Calculated properties

We ran r2SCAN+rVV10 on SbTeSe glass (atomic ratio Sb:Te:Se = 40:8:52) (remark: a learned potential made the glass) and found that its volumetric mass density is 5.25 g cm⁻³.

When tetragonal BaRe2C2 (#139) is calculated with DFT (r2SCAN), the crystal density is 9.91 g cm⁻³, the E_coh per atom is 6.23 eV atom⁻¹ and the DOS(EF) is 0.817 per eV per atom.

We ran r2SCAN+rVV10 on orthorhombic Ba2(PO4)Br (#57) and found that its crystal density is 4.93 g cm⁻³, its formation energy with respect to competing phases is 2 meV atom⁻¹ and its E_coh per atom is 5.68 eV atom⁻¹.

We ran DFT (r2SCAN) on orthorhombic Eu3Ti2O5 (#71) and found that its crystal density is 7.39 g cm⁻³, its formation energy with respect to competing phases is 14 meV atom⁻¹, its E_coh per atom is 5.97 eV atom⁻¹ and its DOS(EF) is 0.25 per eV per atom.

We ran DFT (r2SCAN) on monoclinic Zn3Mo2O9 (#11) and found that its crystal density is 4.31 g cm⁻³, its formation energy with respect to competing phases is 8 meV atom⁻¹ and its E_coh per atom is 4.87 eV atom⁻¹.

We ran DFT-PBEsol on orthorhombic Sc3Ge7 (#65) and found that its crystal density is 6.07 g cm⁻³, its formation energy with respect to competing phases is 27 meV atom⁻¹ and its DOS(EF) is 0.31 per eV per atom.

We ran r2SCAN+rVV10 on Hf17Ti9Al6.3Y2.4O65.2 glass (remark: a learned potential made the glass) and found that its mass per unit volume is 6.939 g cm⁻³, its modulus of elasticity is 141 GPa, its mean coordination of the cations is 5.99, its mean bond length ⟨d⟩ is 2.043 angstrom and its formation energy E_f is -3.56 eV atom⁻¹.

When tetragonal USbS (#129) is calculated with DFT (r2SCAN), the crystal density is 8.77 g cm⁻³.

When amorphous Zn50Sn29Ga21 oxide is calculated with r2SCAN+rVV10 (remark: a learned potential made the glass), the mass per unit volume is 5.906 g cm⁻³, the modulus of elasticity is 109.605 GPa, the mean coordination of the cations is 4.831, the mean bond length ⟨d⟩ is 2.000 angstrom and the formation energy E_f is -1.729 eV atom⁻¹.

When amorphous Al77Zr23 oxide is calculated with r2SCAN+rVV10 (remark: a learned potential made the glass), the volumetric mass density is 3.87 g cm⁻³.

When orthorhombic YCoAl2 (#63) is calculated with DFT (r2SCAN), the crystal density is 4.75 g cm⁻³, the formation energy with respect to competing phases is 15 meV atom⁻¹, the E_coh per atom is 4.50 eV atom⁻¹ and the DOS(EF) is 0.74 per eV per atom.

We ran r2SCAN+U on GaTiO3 (P1) and found that its crystal density is 5.36 g cm⁻³.

When amorphous Zn80Sn20 oxide is calculated with r2SCAN+rVV10 (remark: a learned potential made the glass), the mass per unit volume is 5.867 g cm⁻³, the modulus of elasticity is 99.048 GPa, the mean coordination of the cations is 4.515, the mean bond length ⟨d⟩ is 2.004 angstrom and the formation energy E_f is -1.606 eV atom⁻¹.

When monoclinic Na2S4O6·2H2O (#5) is calculated with r2SCAN+rVV10, the crystal density is 2.22 g cm⁻³, the formation energy with respect to competing phases is 41 meV atom⁻¹ and the E_coh per atom is 3.91 eV atom⁻¹.

When tetragonal NiPd5Pt2 (#123) is calculated with DFT (r2SCAN), the crystal density is 14.00 g cm⁻³, the formation energy with respect to competing phases is 0 meV atom⁻¹, the E_coh per atom is 4.62 eV atom⁻¹ and the DOS(EF) is 1.03 per eV per atom.

We ran r2SCAN+rVV10 on GeAsTe glass (atomic ratio Ge:As:Te = 35:33:32) (remark: a learned potential made the glass) and found that its volumetric mass density is 5.29 g cm⁻³.